Calculated properties

B2 TiCo | vdW-DF3-opt2 | net moment per formula unit: 0.8 μB
tetragonal HfGa<sub>2</sub> (I4<sub>1</sub>/amd) | r2SCAN | net moment per formula unit: 0.00 μB
V2CrCo3Ga2 (Pn-3m) | PBE | net moment per formula unit: 1.03 μB
tetragonal Y<sub>4</sub>ScN<sub>5</sub> (I4/m) | r2SCAN | net moment per formula unit: 0.00 μB
hexagonal Rb<sub>2</sub>USi<sub>3</sub>O<sub>9</sub> (P6<sub>3</sub>/m) | r²SCAN+U | net moment per formula unit: 0.00 μB
cubic Mn<sub>6</sub>BeZnC<sub>2</sub> (Fm-3m) | r2SCAN | net moment per formula unit: 19.45 μB
orthorhombic Ba<sub>2</sub>IrO<sub>3</sub> (Immm) | r2SCAN | net moment per formula unit: 0.00 μB
orthorhombic IrTl<sub>2</sub>BiO<sub>8</sub> (Cmmm) | PBEsol (remark: another spin order may be lower) | net moment per formula unit: 1.17 μB
cubic perovskite KMnF3 (Pm-3m) | BEEF-vdW (remark: in its own antiferromagnetic order) | net moment per formula unit: 0.00 μB
monoclinic Tl<sub>2</sub>Ag<sub>2</sub>HfTe<sub>4</sub> (C2/m) | HSE06 | net moment per formula unit: 0.00 μB
hexagonal CsVF<sub>3</sub> (P6<sub>3</sub>/mmc) | r²SCAN+rVV10 | net moment per formula unit: 0.00 μB
orthorhombic SiAs<sub>2</sub>O<sub>5</sub> (Cmc2<sub>1</sub>) | r2SCAN | net moment per formula unit: 0.00 μB
tetragonal TiNbO<sub>4</sub> (I-4m2) | AM05 | net moment per formula unit: 0.60 μB
orthorhombic Zr<sub>4</sub>Si<sub>4</sub>As<sub>2</sub>SeS (Amm2) | r2SCAN | net moment per formula unit: 0.00 μB
MnFeCo4Ni2 (P3m1) | r2SCAN (remark: another spin order may be lower) | net moment per formula unit: 14.38 μB
orthorhombic VMgAs (Fmm2) | PBE (remark: another spin order may be lower) | net moment per formula unit: 0.87 μB
tetragonal RbNbMoO<sub>6</sub> (P4<sub>1</sub>) | r2SCAN | net moment per formula unit: 0.00 μB
monoclinic Ca<sub>2</sub>GdNbO<sub>6</sub> (P2<sub>1</sub>) | r2SCAN | net moment per formula unit: 0.00 μB
TlBi16Sc15O48 (R3) | r2SCAN | net moment per formula unit: 0.00 μB
SrCaIr2Fe2Ge4 (C222) | optB86b-vdW (remark: another spin order may be lower) | net moment per formula unit: 2.45 μB
trigonal K<sub>2</sub>Au<sub>3</sub>BH<sub>4</sub> (P3) | r²SCAN+rVV10 | net moment per formula unit: 0.00 μB
orthorhombic ZrNbO<sub>4</sub>F (P222<sub>1</sub>) | r2SCAN | net moment per formula unit: 0.00 μB
orthorhombic Rb<sub>8</sub>Au<sub>2</sub>O (Cmmm) | r2SCAN | net moment per formula unit: 0.00 μB
orthorhombic CsFeSnO<sub>4</sub> (Imm2) | r2SCAN | net moment per formula unit: 0.00 μB
monoclinic BaNp(PO<sub>4</sub>)<sub>2</sub> (C2/c) | r2SCAN | net moment per formula unit: 0.00 μB
GdRbS2 (R-3m) | PBEsol (remark: other calculations of this phase find no net moment) | net moment per formula unit: 7.0 μB
tetragonal NbNi<sub>8</sub> (I4/mmm) | r2SCAN | net moment per formula unit: 2.07 μB
orthorhombic Na<sub>2</sub>AgSb (Cmcm) | r²SCAN+rVV10 | net moment per formula unit: 0.00 μB
hexagonal Pt<sub>2</sub>GaSe<sub>2</sub> (P6<sub>3</sub>/mmc) | rev-vdW-DF2 | net moment per formula unit: 0.00 μB
Sr2ZnGe2OS6 (P-421m) | r²SCANh | net moment per formula unit: 0.00 μB
cubic NiSnSe (P2<sub>1</sub>3) | r²SCAN+rVV10 | net moment per formula unit: 0.00 μB
La5Nd3O12 (P3m1) | HSE06 (remark: 4f moments left out) | net moment per formula unit: 0.00 μB